Computed values

CsTaB2O6 (space group Pmn21) | DFT-r2SCAN | magnetic moment: 0.00 μB per formula unit